crystal; symmetry; system; functional; remark; result
SrCa2(TeO3)3; P21; -; r2SCAN meta-GGA; signs depend on the cell's orientation; "lattice-mediated part of the Pockels coefficient r32 -2.51 pm/V; lattice-mediated part of the Pockels coefficient r22 -1.16 pm/V; lattice-mediated part of the Pockels coefficient r43 -1.11 pm/V; lattice-mediated part of the Pockels coefficient r63 0.99 pm/V; lattice-mediated part of the Pockels coefficient r52 0.57 pm/V; lattice-mediated part of the Pockels coefficient r61 -0.73 pm/V"
Ti6CuTeSe; P-6; -; SevenNet-0 (machine-learned potential); -; "isotropic shear modulus μ (Hill approximation) 27.75 GPa; modulus of elasticity (Hill average) 76.77 GPa; largest normal-mode wavenumber at the simulation cell's Brillouin-zone center 234.2 cm^-1; E_mix (ref. Ti6CuTe2 and Ti6CuSe2, both P-62m) 6.104 meV/atom; ν_VRH 0.383; isotropic aggregate V_P 4.926 km/s"
(0 1 2) Cs6Pb5InBr18 surface; P-1, no. 2; -; r²SCAN+rVV10; -; surface formation energy 0.23 J/m²
BaRuIrGe2; I-4m2; -; r2SCAN meta-GGA; -; maximum ρλ over the transport axes 30.6 ×10⁻¹⁶ Ω m²
InPO4; I4_1/amd, no. 141; -; r2SCAN meta-GGA; -; "elastic constant C11 259 GPa; elastic constant C12 44.6 GPa; elastic constant C13 134 GPa; elastic constant C33 415 GPa; elastic constant C44 75.4 GPa; elastic constant C66 25.4 GPa"
Ti5Ga4; P63/mcm; -; r2SCAN meta-GGA; -; "volume-normalized absorption cross section of a small nanosphere in water (400–700 nm) 16 μm²/μm³; volume-normalized absorption cross section of a small nanosphere in water (700–1350 nm) 5.3 μm²/μm³"
Ta2CSe2; R-3m, no. 166; -; r²SCAN+rVV10; -; "ε′(633 nm) 6.6; Im(ε) at 633 nm 7.3"
(11-20) CsCrVCl6 surface; P312, no. 149; 12.4-Å-thick slab; PET-OMat-S (machine-learned potential); -; surface formation energy 0.20 J/m²
USnS4; C2/m, no. 12; -; r²SCAN+rVV10; -; "avg. Bader charge (U) 2.14 e; avg. Bader charge (Sn) 1.19 e; avg. Bader charge (S) -0.83 e"
ordered K0.25Li0.75CuF3; C2/m, no. 12; -; r²SCAN+U; -; total magnetic moment per atom 0.00 μ_B/atom
Y5Pd4Al; P4/mmm, no. 123; -; r2SCAN meta-GGA; -; "G-modulus 34.7 GPa; Young's modulus of elasticity 92.1 GPa; Poisson's coefficient ν 0.33; mass per unit volume 6.81 g/cc; incompressibility K 88.4 GPa; elastic anisotropy (universal index) 0.01"
CoNi2Cu2Al5; P4mm, no. 99; Zn_Cu center (next to 8 Al, 5 Cu and 1 Ni), 1 of 8 replaced; DFT (PBEsol); -; ΔE_sub 0.92 eV